Computed values

rhombohedral BiAlO3 in R3c
functional: r2SCAN meta-GGA
conventional cell volume (hexagonal axes, 30 atoms): 333.8 Å³
volume per atom: 11.13 Å³